Simulation summary

Q: What does HSE06 hybrid DFT give for monoclinic Hg3SiTe2F6 (C2/m)?
A: The computed electronic band gap is 3.1 eV.

Task: estimate the HSE06 hybrid DFT result for monoclinic Ni-Pt-Al compound Ni2Pt2Al (C2/m).
Answer: computed electronic band gap 0.0 eV